Computed values

| formula | symmetry | case | theory | calculated band gap [eV] |
|---|---|---|---|---|
| Cs2BaCd2Se4 | No. 12 | +2.4% uniaxial strain along [100] | HSE06 hybrid DFT | 2.37 |
| Hf2SnPtSe8 | No. 156 | - | r2SCAN meta-GGA | 0.40 |